Simulation summary

PrZr2F11 (Ibam) | r2SCAN shifted to the HSE06 gap | refractive index at long wavelengths 1.50 | electronic permittivity 2.24 | refractive index at 589 nm 1.51 | birefringence at long wavelengths 0.014 | birefringence at 589 nm 0.015 | Abbe number 79
Ba$_3$P$_3$N$_7$ (P2/c, No. 13) | r2SCAN shifted to the HSE06 gap | refractive index at long wavelengths 2.11 | electronic permittivity 4.43 | refractive index at 589 nm 2.16 | birefringence at long wavelengths 0.048 | birefringence at 589 nm 0.060 | Abbe number 29
Lu$_2$PoS$_2$ (Immm, No. 71) | r2SCAN+rVV10 shifted to the HSE06 gap | refractive index at long wavelengths 2.66 | electronic permittivity 7.08 | refractive index at 589 nm 3.01 | birefringence at long wavelengths 0.378 | birefringence at 589 nm 0.650 | onset of direct absorption at 1 per μm 2.40 eV
IrCs2Cl5F (I4mm) | r2SCAN+rVV10 shifted to the HSE06 gap | refractive index at long wavelengths 1.91 | electronic permittivity 3.66 | refractive index at 589 nm 1.75 | birefringence at long wavelengths 0.014 | birefringence at 589 nm 0.188 | onset of direct absorption at 1 per μm 1.55 eV
Th$_2$H$_2$Se$_3$ (Immm, No. 71) | r2SCAN shifted to the HSE06 gap | refractive index at long wavelengths 2.84 | electronic permittivity 8.07 | refractive index at 589 nm 3.13 | birefringence at long wavelengths 0.076 | birefringence at 589 nm 0.168 | onset of direct absorption at 1 per μm 2.17 eV
(H$_3$O)$_2$HfF$_6$ (C2/c, No. 15) | r2SCAN+rVV10 shifted to the HSE06 gap | refractive index at long wavelengths 1.48 | electronic permittivity 2.18 | refractive index at 589 nm 1.48 | birefringence at long wavelengths 0.054 | birefringence at 589 nm 0.054 | Abbe number 100
Na$_2$Ho$_2$B$_2$TeO$_{10}$ (P2$_1$/c, No. 14) | r2SCAN shifted to the HSE06 gap | refractive index at long wavelengths 1.75 | electronic permittivity 3.07 | refractive index at 589 nm 1.77 | birefringence at long wavelengths 0.018 | birefringence at 589 nm 0.018 | Abbe number 51
monocalcium silicate (Imma, No. 74) | r2SCAN shifted to the HSE06 gap | refractive index at long wavelengths 1.84 | electronic permittivity 3.39 | refractive index at 589 nm 1.86 | birefringence at long wavelengths 0.005 | birefringence at 589 nm 0.005 | Abbe number 72 [experiment: CaSiO3 (wollastonite, P-1): size of the birefringence = 0.014 (single crystal, at 589 nm); CaSiO3 (wollastonite, triclinic, P-1): refractive index = 1.63 (at 589 nm, mean index)]
ZnMnCr4S8 (F-43m) | r2SCAN shifted to the HSE06 gap | refractive index at long wavelengths 2.78 | electronic permittivity 7.70 | refractive index at 589 nm 3.09 | onset of direct absorption at 1 per μm 2.40 eV | theoretical onset above band gap 0.55 eV | onset of direct absorption at 10 per μm 2.75 eV
NaBa$_2$AgH$_6$ (Fm$\bar{3}$m, No. 225) | r2SCAN shifted to the HSE06 gap | refractive index at long wavelengths 2.32 | electronic permittivity 5.39 | refractive index at 589 nm 2.67 | onset of direct absorption at 1 per μm 1.95 eV | theoretical onset above band gap 0.10 eV | onset of direct absorption at 10 per μm 2.86 eV
Cr3Cl5F (Cmmm) | r2SCAN+U+rVV10 shifted to the HSE06 gap | refractive index at long wavelengths 1.83 | electronic permittivity 3.35 | refractive index at 589 nm 1.88 | birefringence at long wavelengths 0.062 | birefringence at 589 nm 0.050 | Abbe number 19
gallia (P6$_3$/mmc, No. 194) | r2SCAN shifted to the HSE06 gap | refractive index at long wavelengths 1.91 | electronic permittivity 3.63 | refractive index at 589 nm 1.94 | birefringence at long wavelengths 0.049 | birefringence at 589 nm 0.044 | Abbe number 39 [experiment: Ga2O3 (C2/m): electronic permittivity = 3.61; Ga2O3 (β, C2/m): refractive index = 1.89]
SeS2 (C2) | r2SCAN+rVV10 shifted to the HSE06 gap | refractive index at long wavelengths 2.45 | electronic permittivity 5.99 | refractive index at 589 nm 2.75 | birefringence at long wavelengths 0.807 | birefringence at 589 nm 1.109 | onset of direct absorption at 1 per μm 2.31 eV
BaNb$_2$F$_{12}$ (P1, No. 1) | r2SCAN shifted to the HSE06 gap | refractive index at long wavelengths 1.53 | electronic permittivity 2.33 | refractive index at 589 nm 1.54 | birefringence at long wavelengths 0.040 | birefringence at 589 nm 0.042 | Abbe number 57
Na$_2$AuNpO$_6$ (C2/m, No. 12) | r2SCAN shifted to the HSE06 gap | refractive index at long wavelengths 2.23 | electronic permittivity 4.96 | refractive index at 589 nm 2.43 | birefringence at long wavelengths 0.364 | birefringence at 589 nm 0.572 | onset of direct absorption at 1 per μm 2.30 eV
LiBi$_3$O$_4$Cl$_2$ (Amm2, No. 38) | r2SCAN shifted to the HSE06 gap + SOC | refractive index at long wavelengths 2.21 | electronic permittivity 4.90 | refractive index at 589 nm 2.30 | birefringence at long wavelengths 0.150 | birefringence at 589 nm 0.173 | Abbe number 18